First-principles data

Within r²SCAN, Tl2WO4 (space group P-3m1) is found to have a theoretical band gap of 3.58 eV.

Within r²SCAN, tetragonal Sc4ZrCo5 (space group #123) is found to have a distance between the nearest scandium and cobalt atoms of 2.71 Å and a distance between the nearest zirconium and cobalt atoms of 2.71 Å.

Within PET-OMat-S (machine-learned potential), rhombohedral Cd6ZnSe7 (space group #160) is found to have a volume per atom of 29.0 A^3/atom.

cubic Sr2RuH6 (space group #225) was studied in PBEsol, where its mean electronic dielectric constant ε∞ equals 4.470, its static refractive index n(0) averaged over directions equals 2.114 and its Δn (ne − no) equals 0.000.

Within r2SCAN+rVV10, rhombohedral nickel(II) sulfide (10-11)/orthorhombic strontium carbonate (100) is found to have a shortest nearest-neighbor distance across the interface of 2.01 Å.

CaSb2S4 (space group Pnma) was studied in r2SCAN+rVV10, where its magnetic moment per atom equals 0.00 μ_B/atom.

LiZnTlGeP4 (space group I-4) was studied in r²SCAN, where its theoretical minimum direct band gap equals 1.27 eV.

Within HSE06, Li on Ca's site in CaB2C2 (space group I4/mcm) is found to have a (0/1-) charge transition level above the VBM of 0.02 eV and a (0/1-) charge transition level below the CBM of 0.97 eV.

Within r²SCAN, tetragonal Zr4RhZn (space group #97) is found to have a Zr 4d orbital occupancy per atom of 3.1, a centroid of the occupied Zr 4d PDOS (EF = 0) of -1.40 eV, a Rh 4d orbital occupancy per atom of 8.4, a centroid of the occupied Rh 4d PDOS (EF = 0) of -3.05 eV, a Zn 3d orbital occupancy per atom of 9.9 and a centroid of the occupied Zn 3d PDOS (EF = 0) of -7.32 eV.

Within r2SCAN+rVV10, trigonal magnesium bromide (0001)/hexagonal boron nitride (0001) is found to have an ideal work of separation of 0.254 J m-2, a shortest nearest-neighbor distance across the interface of 3.42 Å and an interface dipole (ID) of 0.129 eV.

triclinic CuIn3Se5 (space group #1) was studied in r2SCAN+rVV10 and r2SCAN, where its wavenumber ν̃ of the most intense IR line equals 179 1/cm, its intensity of the strongest IR band equals 218 km/mol, its total infrared intensity equals 1405 km/mol and its ωLO,max equals 241 1/cm.

Fe4PdPt5 (space group P4/mmm) was studied in r²SCAN, where its electronic DOS at the Fermi energy equals 0.63 per eV per atom.

Sc2Co3Ru (space group P63/mmc) was studied in r²SCAN, where its 3d-projected local density of states at the Fermi level per eV per scandium atom equals 0.40, its 3d-projected local density of states at the Fermi level per eV per cobalt atom equals 0.94 and its 4d-projected local density of states at the Fermi level per eV per ruthenium atom equals 0.73.

Within r2SCAN+rVV10, monoclinic BiZnO2F (space group #11) is found to have a theoretical change in the smallest direct energy gap per unit volumetric strain of 1.56 eV and a bulk modulus of 36.5 GPa.

orthorhombic FrPd2F5 (space group #74) was studied in r²SCAN, where its mean Bader atomic volume of francium equals 38.4 Å3, its mean Bader atomic volume of palladium equals 16.3 Å3 and its mean Bader atomic volume of fluorine equals 14.1 Å3.

orthorhombic PbMgMn2F8 (space group #65) was studied in HSE06, where its theoretical band gap equals 5.08 eV.

Within r²SCAN, triclinic NaSrP3O9 (space group #2) is found to have a conduction-band effective mass of 0.52 m0.

Si2H2Cl4 (space group P21/c) was studied in LDA (remark: doubtful), where its harmonic average of the effective mass of holes over crystal directions equals 5.804 m0.

monoclinic Ca3Zn4Al2 (space group #12) was studied in r²SCAN, where its Re εr at 633 nm wavelength equals -12 and its optical dielectric constant (imaginary part, 633 nm) equals 17.

Within WC, orthorhombic In3AlP2As2 (space group #38) (+1% uniaxial deformation along [001]) is found to have a theoretical band gap of 0.40 eV.

Within r2SCAN with HSE06's shift, amorphous Sb55Te45 (remark: a learned potential made the glass) is found to have a n(1550 nm) of 5.836.

CaEu2AsCl3 (space group P4/mmm) was studied in r2SCAN+rVV10, where its volume per atom equals 28.7 A^3/atom.

trigonal MgAl2ZrO6 (space group #164) was studied in r²SCAN (remark: doubtful), where its harmonic average of the effective mass of holes over crystal directions equals 2.142 m0.

a (100)-oriented rock-salt thorium monocarbide surface was studied in r²SCAN (remark: on (100), next to C and Th), where its activation barrier Ea for dissociative adsorption of N2(g) calculated with the r2SCAN functional equals 0.54 eV and its EFS(N2 dissociation, adjacent fragments, r²SCAN) equals -2.21 eV.